Simulation summary

formula	space group	method	atomic volume [Å3/atom]
Ni3Sb4	C2/m	MACE-MPA-0 (machine-learned potential)	19.2
Sc₄Ga₂O	#227	r2SCAN meta-GGA	17.3